DFT results

[r²SCAN] tetragonal LaTi2Ga4 (I4/mmm, #139): lanthanum 5d density of states at the Fermi energy per eV per lanthanum atom = 0.54, lanthanum 4f density of states at the Fermi energy per eV per lanthanum atom = 0.084, titanium 3d density of states at the Fermi energy per eV per titanium atom = 1.04, gallium 4s density of states at the Fermi energy per eV per gallium atom = 0.038, gallium 4p density of states at the Fermi energy per eV per gallium atom = 0.23
[r2SCAN+rVV10 shifted to the HSE06 gap] monoclinic Cs2BaUSe4 (P2/m, #10): n (λ = 589 nm, E at 33° to c) = 2.11, refractive index for 589 nm light polarised at an angle of 16° to the a-axis = 2.26, refractive index for 589 nm light polarised parallel to the b-axis = 2.28
[r²SCAN] orthorhombic Sr3Mg4Ge4 (Immm, #71): ε″ (interband, 3 eV) = 22, ε″ (interband, 5 eV) = 5.1
[r²SCAN] tetragonal Ti3Co2Rh (P4/mmm, #123): real part of the dielectric constant at a wavelength of 633 nm = 11, absorptive part ε2 of the complex permittivity for 633 nm light = 17
[r²SCAN] rhombohedral LiLaO2 (R-3m, #166): lowest optical phonon frequency at Γ (imaginary shown as negative) = 166.1 cm^-1, average high-frequency dielectric constant = 3.322, directionally averaged long-wavelength refractive index = 1.823, extraordinary minus ordinary refractive index = -0.258
[r²SCAN] orthorhombic BaIn2Se4 (Cccm, #66): magnetic moment per atom = 0.00 μ_B/atom
[r²SCAN] rhombohedral Si2BAs (R3m, #160): enthalpy of formation = 0.08 eV per atom
[DFT-LDA] Ga4As3Bi (P-43m): shear modulus (VRH average) = 35.00 GPa, VRH-averaged elastic modulus E = 89.15 GPa, C11 = 99.13 GPa, C12 = 48.85 GPa, C44 = 43.69 GPa, Poisson's ratio (Voigt–Reuss–Hill average) = 0.274